tetragonal LaWC (lanthanum tungsten carbide) [P4/nmm] / PBE / volume: 20.4 Å³/atom